DFT results

r2SCAN+rVV10 gives RhPSe (space group Pca21) a net magnetisation per formula unit of 0.00 μ_B. r2SCAN+rVV10 gives trigonal Ag2SeO3 (space group P31m, trigonal) a net magnetisation per formula unit of 0.00 μ_B. r2SCAN predicts that monoclinic Cs2Tl2MnO4 (space group P21/m, monoclinic) (remark: another spin order may be lower) has a net magnetisation per formula unit of 3.01 μ_B. PBEsol+SOC gives trigonal U2PN2 (space group P-3m1, trigonal) a net magnetisation per formula unit of 1.22 μ_B. r2SCAN gives hexagonal Pr7Hf3H3Se15 (space group P63/m, hexagonal) (remark: 4f moments left out) a net magnetisation per formula unit of 0.00 μ_B. r2SCAN+rVV10 gives BiPtAlSe4 (space group C2/m) a net magnetisation per formula unit of 0.00 μ_B. r2SCAN gives hexagonal TaS (space group P-6m2, hexagonal) a net magnetisation per formula unit of 0.00 μ_B. LAK gives cubic Pd2MnSn (space group Fm-3m, cubic) a net magnetisation per formula unit of 4.39 μ_B.